DFT results

| crystal | space group | functional | remark | result |
|---|---|---|---|---|
| MgRhCu2 | P4/mmm | rMS-RPBEl | - | volume of the unit cell (Z = 1) 53.52 Å³ |
| scheelite-type ScVO4 | I41/a | DFT-r2SCAN | - | cell volume 250.0 Å³; number of atoms in the cell 24 |
| MgS | No. 223 | DFT-r2SCAN | - | volume of the unit cell (12 atoms) 335.0 Å³ |
| Sr2AsCl | R-3m | PET-OMat-S (machine-learned potential) | - | volume of the conventional unit cell (hexagonal axes, Z = 3) 384.6 Å³; volume per atom 32.05 Å³ |
| SrCaSn | P-62m | DFT-PBEsol | - | cell volume V 305.4 Å³; number of atoms in the cell 9 |
| LaLi6Sc | No. 123 | PET-OMAD-S (machine-learned potential) | doubtful: it relaxed to a cell whose proportions differ from the given one's by over 8% | cell volume V 184.4 Å³; number of formula units Z 1 |
| BiSc5Se4 | No. 71 | r2SCAN+rVV10 | - | unit cell volume 429.8 Å³; number of formula units Z 2; volume per atom 21.49 Å³ |
| Ag2PdH2 | I4/mmm | DFT-r2SCAN | - | conventional cell volume (Z = 2) 116.0 Å³ |
| AsCsK2O4 | No. 121 | DFT-PBEsol | - | conventional cell volume (Z = 2) 318.4 Å³ |
| ordered AlP0.5As0.5 | No. 160 | PBE+D3 | - | unit cell volume (hexagonal axes) 523.0 Å³; number of atoms in the cell 24 |
| F6MgMnNa2 | No. 146 | r2SCAN+U | - | unit cell volume (hexagonal axes, 30 atoms) 366.9 Å³ |
| Ni5Ga2Al3 | P4/mmm | PET-OMat-S (machine-learned potential) | - | unit cell volume 121.4 Å³; number of atoms in the cell 10 |
| Ga3Ru5 | No. 65 | DFT-PBE | - | volume of the conventional unit cell 224.9 Å³; number of formula units Z 2 |
| h-BN | P63/mmc | DFT (LDA) | - | unit cell volume 34.37 Å³; number of atoms in the cell 4 |
| AsCoNi | No. 62 | MACE-MPA-0 (machine-learned potential) | - | volume of the conventional unit cell 148.1 Å³; number of atoms in the cell 12 |
| CrO12TeW2 | No. 1 | DFT-r2SCAN | - | volume of the conventional unit cell (16 atoms) 193.8 Å³; volume per atom 12.11 Å³ |
| Sc3Co | Cmcm | DFT (LDA) | - | unit-cell volume (Z = 4) 297.9 Å³ |
| Al2B2N3Sb | P-6m2 | rVV10 | - | cell volume (Z = 1) 117.0 Å³ |
| Ag2GaZn3 | No. 2 | DFT-r2SCAN | - | unit-cell volume 186.1 Å³; number of formula units Z 2 |
| Ba3HfO9Ti2 | No. 38 | MACE-MPA-0+D3(BJ) (machine-learned potential) | - | unit-cell volume 411.8 Å³; number of formula units Z 2; volume per atom 13.73 Å³ |
| HfSe2TaTe2 | No. 10 | BEEF-vdW | - | unit cell volume (Z = 1) 166.3 Å³ |
| TiW2NbO8 | Cmm2 | PET-OMat-S (machine-learned potential) | doubtful: it relaxed to a cell whose proportions differ from the given one's by over 8% | conventional cell volume (Z = 2) 287.7 Å³ |
| GaN4PZn2 | No. 4 | DFT-r2SCAN | - | unit cell volume 170.6 Å³; number of formula units Z 2 |
| NbO4Ti | No. 65 | DFT-r2SCAN | - | unit cell volume 133.6 Å³; number of atoms in the cell 12; volume per atom 11.13 Å³ |